{"compound": "Mg5P8", "space_group": "C2/m", "method": "r2SCAN", "elastic constant (C46) [GPa]": 1.8}
{"compound": "CuC3N7H4", "space_group": "P-1", "method": "r2SCAN+rVV10", "elastic constant (C24) [GPa]": 1.6, "elastic constant (C25) [GPa]": -2.0, "elastic constant (C26) [GPa]": 0.6, "elastic constant (C34) [GPa]": 10.5, "elastic constant (C35) [GPa]": -3.5, "elastic constant (C36) [GPa]": -6.0}
{"compound": "YZn₁₀Al₂", "space_group": "Fmmm, orthorhombic", "method": "r2SCAN", "elastic constant (C44) [GPa]": 79.0, "elastic constant (C55) [GPa]": 55.9, "elastic constant (C66) [GPa]": 64.9}
{"compound": "MgCoBO₄", "space_group": "Pnma, orthorhombic", "method": "r2SCAN+U", "elastic constant (C11) [GPa]": 276, "elastic constant (C12) [GPa]": 105, "elastic constant (C13) [GPa]": 103, "elastic constant (C22) [GPa]": 364, "elastic constant (C23) [GPa]": 130, "elastic constant (C33) [GPa]": 429}
{"compound": "Nd₂WO₆", "space_group": "P2₁2₁2₁, orthorhombic", "method": "r2SCAN", "elastic constant (C11) [GPa]": 214, "elastic constant (C12) [GPa]": 95.0, "elastic constant (C13) [GPa]": 106, "elastic constant (C22) [GPa]": 206, "elastic constant (C23) [GPa]": 86.9, "elastic constant (C33) [GPa]": 200}
{"compound": "MgAu5Al", "space_group": "P4/mmm", "method": "r2SCAN", "elastic constant (C11) [GPa]": 155, "elastic constant (C12) [GPa]": 96.0, "elastic constant (C13) [GPa]": 112, "elastic constant (C33) [GPa]": 154, "elastic constant (C44) [GPa]": 41.3, "elastic constant (C66) [GPa]": 15.7}
{"compound": "Zr₂CoRhBi₂", "space_group": "Pm, monoclinic", "method": "r2SCAN", "elastic constant (C44) [GPa]": 68.7, "elastic constant (C55) [GPa]": 68.4, "elastic constant (C66) [GPa]": 60.3, "elastic constant (C15) [GPa]": 8.8, "elastic constant (C25) [GPa]": -7.9, "elastic constant (C35) [GPa]": 0.2}
{"compound": "Co₂Sn₃", "space_group": "C2/c, monoclinic", "method": "r2SCAN", "elastic constant (C46) [GPa]": -6.0}
{"compound": "Ca2Pt3InGa4", "space_group": "P-4m2", "method": "r2SCAN", "elastic constant (C11) [GPa]": 120, "elastic constant (C12) [GPa]": 75.7, "elastic constant (C13) [GPa]": 91.5, "elastic constant (C33) [GPa]": 156, "elastic constant (C44) [GPa]": 31.9, "elastic constant (C66) [GPa]": 24.0}
{"compound": "C₁₄H₁₆N₂O₆Zn", "space_group": "P-1, triclinic", "method": "r2SCAN+rVV10", "elastic constant (C11) [GPa]": 35.0, "elastic constant (C12) [GPa]": 12.6, "elastic constant (C13) [GPa]": 14.6, "elastic constant (C22) [GPa]": 19.9, "elastic constant (C23) [GPa]": 10.4, "elastic constant (C33) [GPa]": 24.4}
{"compound": "HfMnIn₅", "space_group": "P4/mmm, tetragonal", "method": "r2SCAN", "elastic constant (C11) [GPa]": 101, "elastic constant (C12) [GPa]": 26.0, "elastic constant (C13) [GPa]": 67.4, "elastic constant (C33) [GPa]": 98.9, "elastic constant (C44) [GPa]": 33.4, "elastic constant (C66) [GPa]": 18.1}
{"compound": "Sr2TiPt4Ge3", "space_group": "P-4m2", "method": "r2SCAN", "elastic constant (C11) [GPa]": 165, "elastic constant (C12) [GPa]": 60.6, "elastic constant (C13) [GPa]": 107, "elastic constant (C33) [GPa]": 164, "elastic constant (C44) [GPa]": 47.0, "elastic constant (C66) [GPa]": 14.2}
{"compound": "(C₁₂H₁₀O₄N₂)Cl₂", "space_group": "C2, monoclinic", "method": "r2SCAN+rVV10", "elastic constant (C46) [GPa]": 0.9}
{"compound": "Ba₂Au₃Zn₄Ge", "space_group": "P-4m2, tetragonal", "method": "r2SCAN", "elastic constant (C11) [GPa]": 92.1, "elastic constant (C12) [GPa]": 41.7, "elastic constant (C13) [GPa]": 56.2, "elastic constant (C33) [GPa]": 87.8, "elastic constant (C44) [GPa]": 18.6, "elastic constant (C66) [GPa]": 8.3}
{"compound": "Zr₃Ni₄Al₂", "space_group": "C2/m, monoclinic", "method": "r2SCAN", "elastic constant (C11) [GPa]": 160, "elastic constant (C12) [GPa]": 121, "elastic constant (C13) [GPa]": 130, "elastic constant (C22) [GPa]": 220, "elastic constant (C23) [GPa]": 106, "elastic constant (C33) [GPa]": 208}
{"compound": "barentsite (Na₇Al(CO₃)₂(HCO₃)₂F₄)", "method": "r2SCAN", "elastic constant (C45) [GPa]": -16.8, "elastic constant (C46) [GPa]": -1.8, "elastic constant (C56) [GPa]": 1.3}
{"compound": "Ti₄Al₂CN", "space_group": "P-3m1, trigonal", "method": "r2SCAN", "elastic constant (C11) [GPa]": 315, "elastic constant (C12) [GPa]": 53.7, "elastic constant (C13) [GPa]": 92.3, "elastic constant (C33) [GPa]": 290, "elastic constant (C44) [GPa]": 130, "elastic constant (C14) [GPa]": 0.9}
{"compound": "InMoO₄", "space_group": "P2₁/c, monoclinic", "method": "r2SCAN+U", "elastic constant (C46) [GPa]": 14.5}
{"compound": "La₃Pt₄As₂", "space_group": "C2/m, monoclinic", "method": "r2SCAN", "elastic constant (C11) [GPa]": 142, "elastic constant (C12) [GPa]": 99.3, "elastic constant (C13) [GPa]": 84.0, "elastic constant (C22) [GPa]": 198, "elastic constant (C23) [GPa]": 101, "elastic constant (C33) [GPa]": 147}
{"compound": "BaPt₂Al₂", "space_group": "I4/mmm, tetragonal", "method": "r2SCAN", "elastic constant (C11) [GPa]": 113, "elastic constant (C12) [GPa]": 49.2, "elastic constant (C13) [GPa]": 42.8, "elastic constant (C33) [GPa]": 50.1, "elastic constant (C44) [GPa]": 36.3, "elastic constant (C66) [GPa]": 16.5}
{"compound": "FePt₅", "space_group": "Cmmm, orthorhombic", "method": "r2SCAN", "elastic constant (C44) [GPa]": 110, "elastic constant (C55) [GPa]": 122, "elastic constant (C66) [GPa]": 113}
{"compound": "CaAg₂SnF₈", "space_group": "P2/m, monoclinic", "method": "r2SCAN", "elastic constant (C46) [GPa]": -2.5}
{"compound": "Y₆BiP₃S₂", "space_group": "C2/m, monoclinic", "method": "r2SCAN", "elastic constant (C44) [GPa]": 81.8, "elastic constant (C55) [GPa]": 49.1, "elastic constant (C66) [GPa]": 43.8, "elastic constant (C15) [GPa]": 19.5, "elastic constant (C25) [GPa]": -8.7, "elastic constant (C35) [GPa]": -7.1}
{"compound": "Sr₂CaPd₉", "space_group": "R-3m, rhombohedral", "method": "r2SCAN", "elastic constant (C11) [GPa]": 161, "elastic constant (C12) [GPa]": 84.5, "elastic constant (C13) [GPa]": 75.8, "elastic constant (C33) [GPa]": 169, "elastic constant (C44) [GPa]": 34.1, "elastic constant (C14) [GPa]": 5.4}
{"compound": "CaLaRh₄Sn₂", "space_group": "P-6m2, hexagonal", "method": "r2SCAN", "elastic constant (C11) [GPa]": 159, "elastic constant (C12) [GPa]": 71.2, "elastic constant (C13) [GPa]": 39.2, "elastic constant (C33) [GPa]": 83.2, "elastic constant (C44) [GPa]": 26.3}
{"compound": "ZnMnF₄", "space_group": "P2₁/c, monoclinic", "method": "r2SCAN+U", "elastic constant (C44) [GPa]": 46.8, "elastic constant (C55) [GPa]": 32.7, "elastic constant (C66) [GPa]": 64.5, "elastic constant (C15) [GPa]": 16.6, "elastic constant (C25) [GPa]": -2.5, "elastic constant (C35) [GPa]": 16.8}
{"compound": "RhPt₆Ga", "space_group": "Fmmm, orthorhombic", "method": "r2SCAN", "elastic constant (C11) [GPa]": 402, "elastic constant (C12) [GPa]": 196, "elastic constant (C13) [GPa]": 182, "elastic constant (C22) [GPa]": 321, "elastic constant (C23) [GPa]": 236, "elastic constant (C33) [GPa]": 322}
{"compound": "Y₃RhIr₂Zn₃", "space_group": "P-62m, hexagonal", "method": "r2SCAN", "elastic constant (C11) [GPa]": 161, "elastic constant (C12) [GPa]": 85.1, "elastic constant (C13) [GPa]": 103, "elastic constant (C33) [GPa]": 156, "elastic constant (C44) [GPa]": 54.0}
{"compound": "ZrMn₆Al₆", "space_group": "Imm2, orthorhombic", "method": "r2SCAN", "elastic constant (C44) [GPa]": 83.7, "elastic constant (C55) [GPa]": 76.0, "elastic constant (C66) [GPa]": 73.6}
{"compound": "BaZn2Al5", "space_group": "Immm", "method": "r2SCAN", "elastic constant (C11) [GPa]": 83.0, "elastic constant (C12) [GPa]": 40.8, "elastic constant (C13) [GPa]": 41.4, "elastic constant (C22) [GPa]": 163, "elastic constant (C23) [GPa]": 21.7, "elastic constant (C33) [GPa]": 124}
{"compound": "CrFe2B4", "space_group": "Immm", "method": "r2SCAN", "elastic constant (C44) [GPa]": 221, "elastic constant (C55) [GPa]": 186, "elastic constant (C66) [GPa]": 203}
{"compound": "C₁₁H₁₇NO", "space_group": "C2, monoclinic", "method": "r2SCAN+rVV10", "elastic constant (C44) [GPa]": 6.2, "elastic constant (C55) [GPa]": 5.6, "elastic constant (C66) [GPa]": 3.3, "elastic constant (C15) [GPa]": -1.8, "elastic constant (C25) [GPa]": -0.1, "elastic constant (C35) [GPa]": -0.1}